Computed values

Within WC, Pt2NiGa (P4/mmm) is found to have a cell volume of 54.90 Å³ and a number of atoms in the cell of 4.

Mg2Ga2Se5 (P-3m1) was studied in r2SCAN+rVV10, where its cell volume equals 208.7 Å³, its number of formula units Z equals 1 and its volume per atom equals 23.19 Å³.

VMn2Co3B3 (Pmma) was studied in DFT-r2SCAN, where its cell volume (Z = 2) equals 168.1 Å³.

Cu3AgSO (R3m) was studied in PBE+U (remark: doubtful: it relaxed to a cell whose proportions differ from the given one's by over 8%), where its cell volume (hexagonal axes) equals 314.0 Å³ and its number of formula units Z equals 3.

CaCuAl (P-6m2) was studied in DFT-PBEsol, where its cell volume (3 atoms) equals 61.68 Å³.

Within r2SCAN+rVV10, Au4MoTe4 (P-1) is found to have a cell volume of 1278 Å³ and a number of atoms in the cell of 54.

Ag4SiSe4 (Cm) was studied in DFT-PBEsol, where its cell volume (18 atoms) equals 388.6 Å³ and its volume per atom equals 21.59 Å³.

Within PET-OMAD-S (machine-learned potential), TiRhSn (P63/mmc) is found to have a cell volume of 98.18 Å³, a number of atoms in the cell of 6 and a volume per atom of 16.36 Å³.